Formula; Symmetry; Functional; Inversion energy by HSE06 (negative if inverted) [eV]; Band gap by HSE06 with spin-orbit coupling [eV]; Topological band gap by HSE06 [eV]
Sn₂Te; Cmcm; HSE06 with spin-orbit coupling; -1.11; 0.00; 0.00